| Compound | Space group | Functional | Volume of the unit cell [Å³] | Number of formula units Z | Volume per atom [Å³] |
|---|---|---|---|---|---|
| monoclinic Mg<sub>4</sub>SnGeO<sub>8</sub> | Cm | r2SCAN meta-GGA | 280.2 | 2 | 10.01 |